First-principles data

DFT-r2SCAN gives Ba3Sc2F12 in P4/mbm, no. 127 a unit-cell volume of 502.2 Å³ and a number of atoms in the cell of 34.
DFT (LDA) gives ZnGe2Sn3O6 in P4mm, no. 99 a unit cell volume (Z = 1) of 183.3 Å³.